Simulation summary

orthorhombic Gd3NbO4S3 [Pna2_1, #33], Mössbauer signal from 155Gd nuclei / r2SCAN meta-GGA / mean isomer shift against a source in SmPd3: 0.57 mm/s